First-principles data

formula	symmetry	functional	short-wavelength limit of anomalous group-velocity dispersion in a waveguide [nm]
PbTi2O5	No. 5	MPB, on r²SCAN with the gap of HSE06	644